Calculations on Re5RuN2 (P2/m, no. 10) with r²SCAN yield a magnetic moment of 0.00 μB per formula unit.

Calculations on SrMn3O4 (P4/mmm, no. 123) with PBEsol (remark: doubtful; other calculations of this phase find no net moment) yield a magnetic moment of 10.17 μB per formula unit.

Calculations on AgSrF4 (I4/mcm, no. 140) with r²SCAN yield a magnetic moment of 0.00 μB per formula unit.

Calculations on ScPd2In4 (P4/mmm, no. 123) with r²SCAN yield a magnetic moment of 0.00 μB per formula unit.

Calculations on Ca7BiGa16Se16S16 (P2, no. 3) with r2SCANh (remark: the magnetic order is undecided) yield a magnetic moment of 1.00 μB per formula unit.

With r²SCAN, we obtain for La2Al3GeH2 (P1, no. 1) a magnetic moment of 0.00 μB per formula unit.

Calculations on Te2Br (Cm) with r2SCAN+rVV10 yield a magnetic moment of 0.00 μB per formula unit.

With r2SCAN+rVV10, we obtain for CoPt3O8 (R-3m) a magnetic moment of 0.00 μB per formula unit.